DFT results

According to r2SCAN+rVV10, HgAs2 in C2/m has an energy above hull of 18 meV/atom, a cohesive energy of 2.27 eV/atom, a states at Fermi level of 0.11 per eV per atom, an unenhanced Sommerfeld coefficient of 0.75 mJ/(mol K²), a density of 8.06 g/cm³ and a formation energy with spin-orbit coupling of 0.010 eV/atom.